Computed values

[MACE-MPA-0 (machine-learned potential)] YAuOSe (Cmme): lowest zone-center optical phonon frequency (negative if imaginary) = 26.69 cm⁻¹